Compound	Symmetry	Functional	Remark	Result
V3AsN	Cmcm, #63	DFT-PBEsol	-	unit cell volume 231.4 Å³; number of atoms in the cell 20
LiMn2O3	P1, #1	r2SCAN+U	-	unit cell volume (Z = 4) 236.2 Å³; volume per atom 9.840 Å³
NaLiSc2Se4	I-4, #82	DFT-PBEsol	-	unit cell volume 446.4 Å³; number of formula units Z 2
SnGe2SiO8	P3	MACE-MPA-0 (machine-learned potential)	-	unit cell volume 228.0 Å³; number of atoms in the cell 12
YSc3Al4Si4	Cm, #8	DFT-PBEsol	-	unit cell volume 420.2 Å³; number of formula units Z 2
ScCuS2	P3m1, #156	PET-MAD-S 1.6 (machine-learned potential)	-	unit cell volume 72.69 Å³; number of formula units Z 1
Sc2HfAlC	P4/mmm	SCAN+rVV10	-	unit cell volume (5 atoms) 88.55 Å³; volume per atom 17.71 Å³
Ba2CaTeO6	I4/m, #87	MACE-MPA-0 (machine-learned potential)	doubtful	unit cell volume (Z = 2) 309.5 Å³